Computed values

| Compound | Symmetry | Case | experiment | Method | Remark | Result |
|---|---|---|---|---|---|---|
| MgGa2GeN4 | I-42m | Li on Mg's site, in the growth that favours it most | - | r²SCAN with HSE06 band edges | further charges may be stable | formation energy with Fermi level in mid gap 1.77 eV |
| orthorhombic Nb5Ir | Cmmm | - | - | DFT-r2SCAN | - | electrons per atom (filled shells, Nb 4d) 4.2; band centre from the Fermi level (filled shells, Nb 4d) -2.05 eV; electrons per atom (filled shells, Ir 5d) 7.8; band centre from the Fermi level (filled shells, Ir 5d) -3.61 eV |
| tetragonal YPtZnGe2 | I-4m2 | - | - | DFT-r2SCAN | - | nearest neighbours (Ge–Ge) 2.42 Å; nearest neighbours (Pt–Ge) 2.52 Å; nearest neighbours (Zn–Ge) 2.52 Å; nearest neighbours (Y–Ge) 3.14 Å |
| Zr2Cu2Ag2InAl | P-4m2 | - | - | DFT-PBEsol | - | lowest optical phonon at the zone centre (negative if imaginary) 45.60 cm⁻¹; resistivity from phonons at 300 K (in the basal plane) 24.27 μΩ cm; resistivity from phonons at 300 K (along c) 22.97 μΩ cm; electron-phonon coupling constant λ 0.415; electrons' mean free path at 300 K 5.966 nm |
| Ca2MnAl2Si3O12(OH) | P21/m | - | density = 3.4 g/cm³ (piemontite) | r²SCAN+U | - | shear modulus 60.4 GPa; Young's modulus 157 GPa; Poisson ratio 0.30; density 3.48 g/cm³; hydrostatic bulk modulus 127 GPa; universal anisotropy index 0.68 |
| olivine-type Mg2SiSe4 | - | Si antisite on the Se site (Si_Se), site 8d at 0.17 0.52 0.25 | - | r²SCAN with HSE06 band edges | further charges may be stable | emission width at 300 K (electron capture at charge +1) 0.43 eV |
| rhombohedral Sc4MgCu2Ag | R-3m | - | - | DFT-r2SCAN | - | interband ε2 (0.5 eV) 74; interband ε2 (0.75 eV) 29; interband ε2 (1 eV) 19; interband ε2 (1.25 eV) 13; interband ε2 (1.5 eV) 11; interband ε2 (2 eV) 11 |
| Ca0.5Pb0.5TiO3/YScO3 heterojunction (substrate: KTaO3(001)) | - | - | - | a dielectric-dependent hybrid+SOC | - | hole barrier from the first layer into the second 1.270 eV; calculated first layer's gap 2.352 eV; calculated second layer's gap 6.529 eV |